Within rev-vdW-DF2, AsTe2 (C2/m) is found to have a cell volume V of 347.8 Å³ and a number of atoms in the cell of 12.
AlGa₂AgPr (I4̄m2) was studied in GGA-PBEsol, where its cell volume V (10 atoms) equals 193.0 Å³.
CoFe₇ (Fmmm) was studied in PET-OMat-S (machine-learned potential), where its cell volume V equals 342.1 Å³, its number of formula units Z equals 4 and its volume per atom equals 10.69 Å³.
Within r²SCAN, vaterite-type GdBO₃ (C2/c) is found to have a cell volume V (Z = 12) of 679.2 Å³.
Within SevenNet-0 (machine-learned potential), Cu₃Ni₄LuO₁₂ (Im3̄) is found to have a cell volume V (40 atoms) of 387.4 Å³.
Within GGA-PBE, RuZrN₂ (R3̄m) is found to have a cell volume V (hexagonal axes, 12 atoms) of 128.1 Å³.
Within PBE0, CsAsF6 (P3m1) is found to have a cell volume V (8 atoms) of 173.8 Å³ and a volume per atom of 21.73 Å³.
Within PET-OMat-S (machine-learned potential), Ni₂TaZrSi₄ (P4mm) is found to have a cell volume V of 115.9 Å³, a number of formula units Z of 1 and a volume per atom of 14.49 Å³.
TiGaCu₃Se₄ (P4̄3m) was studied in HSE, where its cell volume V (9 atoms) equals 212.6 Å³ and its volume per atom equals 23.62 Å³.
Within r²SCAN, GaZn₃Ni₁₂ (P4/mmm) is found to have a cell volume V of 176.6 Å³, a number of formula units Z of 1 and a volume per atom of 11.04 Å³.
Within LDA+U, MnCa₃O₄ (C2/m) is found to have a cell volume V of 198.6 Å³ and a number of formula units Z of 2.
TlCsTe₂ (I4̄m2) was studied in r²SCAN+rVV10, where its cell volume V (Z = 2) equals 325.5 Å³.
ZnCd₃Sc₂Mg₂ (P4̄m2) was studied in DFT-LDA, where its cell volume V equals 147.2 Å³ and its number of atoms in the cell equals 8.
Al₃IrFe₂ (P4/mmm) was studied in r²SCAN, where its cell volume V (Z = 1) equals 73.23 Å³.
cubic ZrCoF₆ was studied in GGA-PBE, where its cell volume V (32 atoms) equals 540.5 Å³.
InCdLiSe₃ (P1) was studied in r²SCAN+D3(BJ)-ATM, where its cell volume V equals 159.9 Å³, its number of formula units Z equals 1 and its volume per atom equals 26.65 Å³.
Within EAM (force field), PdNiAuAg (Cm) is found to have a cell volume V of 120.4 Å³ and a number of formula units Z of 2.
Within GGA-PBE, Ba3SnN (P4/mmm) is found to have a cell volume V of 342.6 Å³ and a number of formula units Z of 2.
PdCo₂Fe₃ (P4/mmm) was studied in GGA-PBEsol, where its cell volume V equals 70.98 Å³ and its number of formula units Z equals 1.
Within r²SCAN, GaCoMoC (P3̄m1) is found to have a cell volume V (8 atoms) of 93.71 Å³.
GaIn₆LuN₈ (P3m1) was studied in PET-OMAD-S (machine-learned potential), where its cell volume V (Z = 1) equals 241.5 Å³.
Within PET-OMAD-S (machine-learned potential), MoZr₂ (Fmmm) is found to have a cell volume V (Z = 4) of 235.0 Å³.
Within r²SCAN+D3(BJ), SnMoS₄ (Pmmn) is found to have a cell volume V (12 atoms) of 246.5 Å³.
AlInMn₂Ti₄ (P4̄m2) was studied in r²SCAN, where its cell volume V (8 atoms) equals 132.3 Å³.
Within r²SCAN, PdCo₂Fe₄Mn (P4₂/mmc) is found to have a cell volume V of 199.0 Å³, a number of atoms in the cell of 16 and a volume per atom of 12.44 Å³.
Within mBEEF, HfNiTi2Si4 (Pm) is found to have a cell volume V of 118.9 Å³ and a number of atoms in the cell of 8.
PdYBC (P4/nmm) was studied in PET-MAD-S 1.6 (machine-learned potential), where its cell volume V equals 108.6 Å³ and its number of formula units Z equals 2.
Within GGA-PBEsol, inverse Heusler Fe2CoSi (F-43m) is found to have a cell volume V of 169.3 Å³, a number of formula units Z of 4 and a volume per atom of 10.58 Å³.
Ga₅AsSb₄ (Imm2) was studied in GGA-PBE, where its cell volume V equals 574.0 Å³ and its number of atoms in the cell equals 20.
body-centered orthorhombic BeH₂ was studied in r²SCAN, at 300 K with vibrations, where its cell volume V (Z = 12) equals 297.0 Å³.
AgCl₃ (R3̄m) was studied in PBEsol0, where its cell volume V (hexagonal axes, 12 atoms) equals 309.4 Å³ and its volume per atom equals 25.79 Å³.
HfMgO₃ (Cm) was studied in GGA-PBE, where its cell volume V equals 220.7 Å³ and its number of formula units Z equals 4.